First-principles data

Calculations on zinc incorporated on the gallium sublattice (ZnGa) in tetragonal Zr4GaAl (space group P4/mcc) (1 of 4 replaced) with DFT-PBEsol yield a substitutional energy of 1.1 eV. With AM05, we obtain for cadmium incorporated on the zinc sublattice (CdZn) (site 6 of 6) in trigonal ZnO (space group P3m1) (1 of 18 replaced) (remark: doubtful: it includes the strain energy of another functional's geometry) a substitutional energy of 1.1 eV. With DFT-PBEsol, we obtain for phosphorus incorporated on the carbon sublattice (PC) in tetragonal CrHfCN (space group P4/mmm) (1 of 8 replaced) a substitutional energy of 1.2 eV. Calculations on selenium incorporated on the nitrogen sublattice (SeN) in 3R beta-CuCNS (1 of 13 replaced) with DFT-r2SCAN yield a substitutional energy of 3.1 eV. With DFT-r2SCAN, we obtain for strontium incorporated on the lanthanum sublattice (SrLa) in orthorhombic LaYbS3 (space group Cmcm) (1 of 6 replaced) a substitutional energy of 2.3 eV. With DFT-HSE06, we obtain for gallium incorporated on the lead sublattice (GaPb) (site 1 of 3) in triclinic Pb3CdSn2Se6 (space group P1) (1 of 6 replaced) (remark: doubtful: it includes the strain energy of another functional's geometry) a substitutional energy of 0.9 eV. Calculations on aluminum incorporated on the germanium sublattice (AlGe) in trigonal Mg3IrGa3Ge2 (space group P31m) (1 of 6 replaced) with MACE-MPA-0 (machine-learned potential) yield a substitutional energy of 0.5 eV. With DFT-PBEsol, we obtain for gold incorporated on the copper sublattice (AuCu) (site 2 of 2) in tetragonal Cu3Sn (space group I4/mmm) (1 of 24 replaced) a substitutional energy of 0.0 eV.